DFT results

## Zr3NiSi3 (C2/m)
r²SCAN results
total magnetic moment per formula unit: 0.00 μB

## rhombohedral Eu6TeO12 (R-3)
r²SCAN results
net moment: 36.00 μB/formula unit

## AlOF (Pnma)
r²SCAN results
magnetic moment per formula unit: 0.00 μB

## orthorhombic K2ZrO2(O2) (Pbcn)
r²SCAN results
magnetic moment per formula unit: 0.00 μB

## hexagonal ScMnP (P6_3mc)
r²SCAN results
magnetic moment: 2.99 μB per formula unit

## tetragonal Ba2ZnGe2S7 (P-42_1m)
r2SCAN+rVV10 results
net moment: 0.00 μB/formula unit

## orthorhombic CaScGaO4 (Pnma)
r²SCAN results
total spin moment per formula unit: 0.00 μB

## trigonal Si4O7Te (P-3m1)
r²SCAN results
magnetic moment: 0.00 μB per formula unit